Computed values

AgS2O6Cl2 [P-1] was studied in r²SCAN+rVV10, where its unit cell volume equals 209.3 Å³ and its number of atoms in the cell equals 11. PtY2Si [P21/m] was studied in PET-OMAD-S (machine-learned potential), where its volume of the unit cell equals 173.9 Å³ and its number of formula units Z equals 2. Ru5MoTaW [Cm] was studied in PET-OMat-S (machine-learned potential), where its unit cell volume equals 238.4 Å³ and its number of atoms in the cell equals 16. Ga3AlSe2S2Te2 [P1] was studied in PBEsol, where its unit-cell volume equals 265.3 Å³ and its number of formula units Z equals 1. Mo3GaSe3 [P-3] was studied in r2SCAN, where its unit cell volume (Z = 2) equals 302.3 Å³. Within MACE-MPA-0 (machine-learned potential), RuTaBa2O6 [P4/mmm] is found to have a volume of the conventional unit cell of 140.2 Å³ and a number of formula units Z of 1. CuCsS6 [P-1] was studied in r²SCAN+rVV10, where its volume of the unit cell equals 791.4 Å³ and its number of formula units Z equals 4. Within PBEsol, Hf2CAs [R-3m] is found to have a unit cell volume (hexagonal axes) of 186.9 Å³, a number of formula units Z of 3 and a volume per atom of 15.57 Å³. SnCdCa2 [Fm-3m] was studied in WC, where its cell volume equals 429.2 Å³, its number of atoms in the cell equals 16 and its volume per atom equals 26.82 Å³. Within r2SCAN, Ga2Os2SrB [P4/mmm] is found to have a unit cell volume of 100.4 Å³ and a number of formula units Z of 1. Th2N2Te [I4/mmm] was studied in r2SCAN, where its conventional cell volume (Z = 2) equals 221.9 Å³. CsCl-type CsAu [Pm-3m] was studied in PBE, where its volume of the unit cell (Z = 1) equals 84.19 Å³. Within LDA, Cd5SeTe4 [I-4] is found to have a unit cell volume of 638.3 Å³, a number of formula units Z of 2 and a volume per atom of 31.91 Å³. Al3Pt2 [P-3m1] was studied in r2SCAN, where its conventional cell volume (5 atoms) equals 79.69 Å³. Within MACE-MPA-0 (machine-learned potential), CuAu-ordered AlGaN2 is found to have a volume of the unit cell of 44.62 Å³ and a number of formula units Z of 1. Within HSE06+D3(BJ), TiZrHfTe6 [P3m1] is found to have a unit cell volume (9 atoms) of 240.1 Å³ and a volume per atom of 26.68 Å³. CuPdTi2Hf2 [Cmmm] was studied in PBEsol, where its cell volume (12 atoms) equals 203.3 Å³. TiTaRe2 [P4mm] was studied in r2SCAN, where its unit cell volume equals 62.69 Å³ and its number of atoms in the cell equals 4. Within PBEsol, PbCsP [R3m] is found to have a volume of the conventional unit cell (hexagonal axes) of 310.2 Å³ and a number of formula units Z of 3. Pb2Si3C3Sn2 [R3m] was studied in LDA, where its unit cell volume (hexagonal axes) equals 531.0 Å³ and its number of atoms in the cell equals 30. Cs2SeI6 [Fm-3m] was studied in r²SCAN+D3(BJ)-ATM, where its volume of the unit cell (Z = 4) equals 1538 Å³ and its volume per atom equals 42.73 Å³. Within r2SCAN, Nb5C2 [C2/c] is found to have a cell volume V (Z = 4) of 414.7 Å³. Sr2BiTaO6 [P21/c] was studied in r²SCAN+rVV10, where its volume of the unit cell equals 291.4 Å³ and its number of formula units Z equals 2. In2Zn2MgSe6 [P1] was studied in PBEsol, where its volume of the conventional unit cell equals 283.4 Å³ and its number of atoms in the cell equals 11. Within r2SCAN, LiSi2B [C2221] is found to have a unit cell volume of 209.8 Å³, a number of formula units Z of 4 and a volume per atom of 13.11 Å³. Within r2SCAN, PbCd4Se5 [I-4] is found to have a conventional cell volume (20 atoms) of 615.8 Å³ and a volume per atom of 30.79 Å³. Within r2SCAN, SnAlV6 [Pm-3] is found to have a cell volume of 120.6 Å³ and a number of atoms in the cell of 8. LiCu3 [R-3m] was studied in HSE06, where its volume of the conventional unit cell (hexagonal axes) equals 146.0 Å³ and its number of atoms in the cell equals 12. ZrNbVW [F-43m] was studied in LDA, where its volume of the conventional unit cell (Z = 4) equals 259.0 Å³. HgPb3S4 [Amm2] was studied in r2SCAN, where its volume of the conventional unit cell (32 atoms) equals 857.9 Å³ and its volume per atom equals 26.81 Å³. Within r2SCAN, Ti2Pb2K2O7 [P-3] is found to have a cell volume V of 244.7 Å³, a number of formula units Z of 1 and a volume per atom of 18.82 Å³. Within MACE-MPA-0 (machine-learned potential), Ni2CoTeO6 [R3] is found to have a unit-cell volume (hexagonal axes) of 328.5 Å³ and a number of formula units Z of 3.